First-principles data

Rh in Fm-3m | r2SCAN | cell volume V (4 atoms): 54.92 Å³
In$_{7}$PAs$_{4}$Sb$_{2}$ in R3m | PET-MAD-S 1.6 (machine-learned potential) | unit cell volume (hexagonal axes, Z = 3): 1250 Å³
Fe2Ge3 in P-4c2 | vdW-DF2 | conventional cell volume (Z = 4): 311.2 Å³
ZnHgSe2 in Cmmm | r2SCAN | volume of the conventional unit cell: 437.4 Å³ | number of atoms in the cell: 16 | volume per atom: 27.34 Å³
ZrTe$_{2}$ in P6$_{3}$/mmc | LDA | conventional cell volume (6 atoms): 170.9 Å³
NaInTe$_{2}$ in I4/mcm | r2SCAN | unit cell volume (16 atoms): 509.3 Å³
Ti$_{2}$CN in R3m | r2SCAN | cell volume V (hexagonal axes, 12 atoms): 149.6 Å³ | volume per atom: 12.47 Å³
CeCs2F6 in P-3m1 | PBE | volume of the conventional unit cell: 201.3 Å³ | number of atoms in the cell: 9
cubic CsPbF$_{3}$ | MACE-MPA-0 (machine-learned potential) | unit-cell volume (Z = 1): 118.3 Å³ | volume per atom: 23.66 Å³
Li3NpS4 in Fmmm | PBEsol | unit cell volume: 1142 Å³ | number of formula units Z: 8
delta-TiH2 in Fm-3m | PBEsol | cell volume: 83.76 Å³ | number of formula units Z: 4 | volume per atom: 6.980 Å³
CuRh$_{2}$ in P$\bar{3}$m1 | PET-OMat-S (machine-learned potential) | unit-cell volume: 40.48 Å³ | number of atoms in the cell: 3
PbSn$_{4}$Se$_{5}$ in I4/mmm | LAK | cell volume V (Z = 2): 609.3 Å³
Rb$_{2}$SiBrI$_{5}$ in I4mm | CHGNet 0.3.0 (machine-learned potential) | cell volume V: 735.1 Å³ | number of formula units Z: 2
InSb$_{3}$S$_{3}$Te$_{3}$ in Pm | r²SCAN+D3(BJ) | unit cell volume (Z = 1): 288.7 Å³
LiCu$_{3}$S$_{2}$ in Ibam | r²SCANh | unit cell volume: 430.1 Å³ | number of atoms in the cell: 24 | volume per atom: 17.92 Å³
K$_{2}$PbCd$_{2}$Te$_{4}$ in C2/m | HSE06 | cell volume V (Z = 2): 652.0 Å³
ZrNiAl in P$\bar{6}$2m | PBEsol | conventional cell volume: 140.2 Å³ | number of atoms in the cell: 9 | volume per atom: 15.58 Å³
B2 HfRu in Pm-3m | PET-MAD-S 1.6 (machine-learned potential) | unit cell volume (2 atoms): 33.98 Å³ | volume per atom: 16.99 Å³
Pb2STe in R-3m | r2SCAN | cell volume V (hexagonal axes): 366.0 Å³ | number of formula units Z: 3
SrMnPb2 in P4/nmm | PET-OMat-S (machine-learned potential) | cell volume V (8 atoms): 249.0 Å³
Li$_{6}$SrON$_{2}$ in P$\bar{3}$m1 | r2SCAN | cell volume (Z = 1): 101.7 Å³
2H-NbSe$_{2}$ | HSE06+D3(BJ) | unit cell volume (6 atoms): 123.4 Å³
CdZn4Te5 in I-4 | r²SCAN+rVV10 | unit cell volume: 587.2 Å³ | number of formula units Z: 2
Pb4SSeTe2 in P2/m | HSE06 | unit cell volume: 248.7 Å³ | number of formula units Z: 1
Sn$_{4}$As$_{3}$P in Pm$\bar{3}$m | PBEsol | unit cell volume: 182.0 Å³ | number of atoms in the cell: 8
MgNiBN in P4/nmm | r2SCAN | volume of the unit cell (8 atoms): 79.36 Å³
YPdAl$_{5}$ in P4/mmm | LDA+U | cell volume V (Z = 1): 123.2 Å³ | volume per atom: 17.59 Å³
Pa$_{3}$SnN$_{4}$ in P4/mmm | r2SCAN | conventional cell volume: 139.5 Å³ | number of atoms in the cell: 8 | volume per atom: 17.44 Å³
CuPt$_{2}$TiO$_{7}$ in P$\bar{1}$ | r²SCAN+U | conventional cell volume: 237.2 Å³ | number of atoms in the cell: 22
ZrS$_{2}$ in P$\bar{3}$m1 | LDA | unit-cell volume: 63.41 Å³ | number of atoms in the cell: 3 | volume per atom: 21.14 Å³
V$_{8}$MnAl in P4/m | r2SCAN | volume of the conventional unit cell (10 atoms): 134.8 Å³